Simulation summary

| Compound | Space group | Theory | Mean velocity of electrons over their first 50 nm at 100 kV/cm [10⁷ cm/s] | Drift velocity of electrons at 100 kV/cm [10⁷ cm/s] |
|---|---|---|---|---|
| ordered ZnSe0.8S0.2 | R3m | ensemble Monte Carlo (on r²SCAN's valleys corrected by HSE06) | 3.01 | 1.00 |